DFT (r2SCAN) predicts that LaPdSb2 [#129] has a resistivity rise at 300 K of 0.34 % per K, a resistivity at 77 K of 22 μΩ cm, a resistivity of 8nm wire along best of three axes at 300 K of 89 μΩ cm, a current weighted mean free path at 300 K of 2.6 nm, a Drude lifetime at 300 K of 3.6 fs and an electronic thermal conductivity by Wiedemann Franz at 300 K of 7.6 W/(m K).
DFT (r2SCAN) gives Ti4CO [#109] a resistivity rise at 300 K of 0.44 % per K, a resistivity at 77 K of 2.7 μΩ cm, a resistivity of 8nm wire along best of three axes at 300 K of 33 μΩ cm, a current weighted mean free path at 300 K of 6.5 nm, a Drude lifetime at 300 K of 18 fs and an electronic thermal conductivity by Wiedemann Franz at 300 K of 20 W/(m K).
DFT (r2SCAN) gives β-MoB [#63] a resistivity rise at 300 K of 0.42 % per K, a resistivity at 77 K of 1.1 μΩ cm, a resistivity of 8nm wire along best of three axes at 300 K of 18 μΩ cm, a current weighted mean free path at 300 K of 6.5 nm, a Drude lifetime at 300 K of 8.2 fs and an electronic thermal conductivity by Wiedemann Franz at 300 K of 58 W/(m K).
DFT (r2SCAN) gives HfZr2N3 [#164] a resistivity rise at 300 K of 0.42 % per K, a resistivity at 77 K of 1.8 μΩ cm, a resistivity of 8nm wire along best of three axes at 300 K of 25 μΩ cm, a current weighted mean free path at 300 K of 4.6 nm, a Drude lifetime at 300 K of 4.3 fs and an electronic thermal conductivity by Wiedemann Franz at 300 K of 43 W/(m K).
DFT (r2SCAN) gives BaPtSi3 [#107] a resistivity rise at 300 K of 0.39 % per K, a resistivity at 77 K of 3.1 μΩ cm, a resistivity of 8nm wire along best of three axes at 300 K of 38 μΩ cm, a current weighted mean free path at 300 K of 6.9 nm, a Drude lifetime at 300 K of 8.7 fs and an electronic thermal conductivity by Wiedemann Franz at 300 K of 28 W/(m K).
DFT (r2SCAN) gives LaAu3In4 [#123] a resistivity rise at 300 K of 0.34 % per K, a resistivity at 77 K of 4.8 μΩ cm, a resistivity of 8nm wire along best of three axes at 300 K of 29 μΩ cm, a current weighted mean free path at 300 K of 7.1 nm, a Drude lifetime at 300 K of 7.7 fs and an electronic thermal conductivity by Wiedemann Franz at 300 K of 34 W/(m K).
DFT (r2SCAN) predicts that Ga2Ti5N3 [#166] has a resistivity rise at 300 K of 0.45 % per K, a resistivity at 77 K of 4.3 μΩ cm, a resistivity of 8nm wire along best of three axes at 300 K of 69 μΩ cm, a current weighted mean free path at 300 K of 3.6 nm, a Drude lifetime at 300 K of 9.9 fs and an electronic thermal conductivity by Wiedemann Franz at 300 K of 13 W/(m K).
DFT (r2SCAN) predicts that Ru2B3 [#194] has a resistivity rise at 300 K of 0.47 % per K, a resistivity at 77 K of 0.35 μΩ cm, a resistivity of 8nm wire along best of three axes at 300 K of 13 μΩ cm, a current weighted mean free path at 300 K of 31 nm, a Drude lifetime at 300 K of 40 fs and an electronic thermal conductivity by Wiedemann Franz at 300 K of 140 W/(m K).
DFT (r2SCAN) predicts that TbAl2Ge2 [P-3m1] has a resistivity rise at 300 K of 0.36 % per K, a resistivity at 77 K of 3.1 μΩ cm, a resistivity of 8nm wire along best of three axes at 300 K of 23 μΩ cm, a current weighted mean free path at 300 K of 9.9 nm, a Drude lifetime at 300 K of 12 fs and an electronic thermal conductivity by Wiedemann Franz at 300 K of 40 W/(m K).
DFT (r2SCAN) predicts that La8As4PS3 [#166] has a resistivity rise at 300 K of 0.36 % per K, a resistivity at 77 K of 3.3 μΩ cm, a resistivity of 8nm wire along best of three axes at 300 K of 52 μΩ cm, a current weighted mean free path at 300 K of 11 nm, a Drude lifetime at 300 K of 16 fs and an electronic thermal conductivity by Wiedemann Franz at 300 K of 34 W/(m K).
DFT (r2SCAN) predicts that Ni2SbTe2 [#194] has a resistivity rise at 300 K of 0.35 % per K, a resistivity at 77 K of 5.8 μΩ cm, a resistivity of 8nm wire along best of three axes at 300 K of 39 μΩ cm, a current weighted mean free path at 300 K of 7.7 nm, a Drude lifetime at 300 K of 14 fs and an electronic thermal conductivity by Wiedemann Franz at 300 K of 24 W/(m K).
DFT (r2SCAN) predicts that HoAuAl [#62] has a resistivity rise at 300 K of 0.35 % per K, a resistivity at 77 K of 7.8 μΩ cm, a resistivity of 8nm wire along best of three axes at 300 K of 36 μΩ cm, a current weighted mean free path at 300 K of 5.3 nm, a Drude lifetime at 300 K of 9.0 fs and an electronic thermal conductivity by Wiedemann Franz at 300 K of 18 W/(m K).